First-principles data

Na2PbO3 (#12) by r²SCAN shifted to the HSE06 gap → calculated optical absorption onset relative to Eg 0.29 eV, photon energy at which the direct absorption coefficient reaches 10 μm⁻¹ 3.38 eV, direct-transition absorption coefficient α(589 nm) 0.00 per μm, limiting efficiency of a 0.5-micrometre-thick solar cell based on the direct absorption spectrum 5.7 %
V4Pd5Pt4 (I4/m) by DFT-r2SCAN → net spin moment 0.00 μ_B/atom
CuSnOF7 (P-1) by r²SCAN+rVV10 → formation energy -2.00 eV atom⁻¹
a-(Al2O3)0.389(HfO2)0.472(TiO2)0.139 by r²SCAN+rVV10 (remark: a learned potential made the glass) → ρ 5.858 g/cm³, Young's modulus E 151.897 GPa, avg. CN of cations 5.381, mean bond length 1.950 angstrom, ΔEf -3.411 eV atom⁻¹